{"compound": "La2NiRh", "space_group": "P21/m, #11", "method": "r²SCAN", "formation enthalpy [eV atom⁻¹]": -0.53}